Computed values

Within PBEsol, InO4Ta (space group C2/m, no. 12) is found to have a unit-cell volume of 681.1 Å³ and a number of atoms in the cell of 48.
Within vdW-DF2, MoNbO4 (space group P-421m, no. 113) is found to have a unit-cell volume (12 atoms) of 146.6 Å³.
Ba2S3SeZn2 (space group Pm, no. 6) was studied in MACE-MPA-0 (machine-learned potential), where its unit-cell volume equals 272.8 Å³ and its number of formula units Z equals 1.
Within PBE+U, Al3NiO8Sr2 (space group P21, no. 4) is found to have a unit-cell volume of 401.0 Å³, a number of atoms in the cell of 28 and a volume per atom of 14.32 Å³.